DFT results

Li₂O₄SnZn (Pc, no. 7) / DFT (r2SCAN) / nearest neighbours (Li–O): 1.95 Å / nearest neighbours (Zn–O): 1.95 Å / nearest neighbours (Sn–O): 1.96 Å